Calculated properties

According to r2SCAN meta-GGA, Ti2WRe5 in R-3m has a magnetic moment per formula unit of 0.00 μB.

According to r2SCAN meta-GGA, orthorhombic perovskite MnLaO3 has a magnetic moment per formula unit of 4.0 μB.

According to r2SCAN meta-GGA, FePt2Hg in P4/mmm (remark: other calculations of this phase find no net moment) has a total magnetic moment per formula unit of 3.99 μB.

At the r2SCAN meta-GGA level, Cs2BeO2 in P21/c shows a magnetic moment per formula unit of 0.00 μB.

At the r²SCAN+rVV10 level, InAsS4 in I-4 shows a total spin moment of 0.00 μB per formula unit.

According to r2SCAN meta-GGA, BeNb48Si15 in P1 has a total spin moment per formula unit of 0.00 μB.

At the GGA-PBE level, CoLaO2 in R-3m shows a magnetic moment of 0.00 μB/formula unit.

According to HSE06 hybrid DFT, Ir3Ca5S9O3 in P-62m (remark: another spin order may be lower) has a magnetic moment per formula unit of 1.47 μB.

According to r2SCAN meta-GGA, SrMo2O5 in C2/m has a total magnetic moment per formula unit of 0.00 μB.

According to r²SCAN+rVV10, PuCe2Cs2S6 in C2/m has a magnetic moment of 6.00 μB per formula unit.

At the r2SCAN meta-GGA level, Ir2NpGe2 in P4/nmm shows a total spin moment of 0.00 μB/formula unit.

According to r2SCAN meta-GGA, PbNiBiO5 in C2/m (remark: another spin order may be lower) has a net moment of 2.1 μB/formula unit.